Compound	Space group	Theory	Density ρ [g/cm³]	Average nearest-neighbor distance [Å]	a-axis length [Å]	Lattice constant c [Å]	Shortest interatomic distance involving Sn [Å]
SnHfO3	R-3c	r2SCAN meta-GGA	8.400	2.163	5.788	14.11	2.461